First-principles data

Calculations on RbCu3Se2 (P-3m1) with r2SCAN+rVV10 yield an average on-site force constant of Rb of 31 N/m, an average on-site force constant of Cu of 103 N/m and an average on-site force constant of Se of 140 N/m.
Calculations on monolayer InOCl stacked on monolayer PtSSe with HSE06 with r2SCAN's spin-orbit shift yield a computed energy gap of PtSSe of 2.11 eV and a computed energy gap of InOCl of 4.25 eV.
With PBEsol, we obtain for TlHgInBr3Cl3 (P1) (remark: doubtful: two programs disagree under PBEsol) an average electron effective mass of 0.78 m₀.
With r2SCAN, we obtain for BaCu2Si (R3m) an E_f of -0.26 eV atom⁻¹.